Computed values

- Gd0.125Y0.875AlO3 (space group Pnma), random alloy: DFT-r2SCAN interaction parameter Ω 0.035 eV per shared site, crystal density 5.61 g/cc, volume in excess of the Vegard's law prediction 0.0 %